According to r2SCAN, the (110) surface of Ca8Y (I4/mmm) has a vacuum work function of 2.69 eV.